Computed values

r2SCAN meta-GGA predicts that Mn2Tb3C6 (P6_3/m, no. 176) has a rms displacement along one axis at 298 K (Tb) of 0.069 Å, a rms displacement along one axis at 298 K (Mn) of 0.066 Å and a rms displacement along one axis at 298 K (C) of 0.077 Å.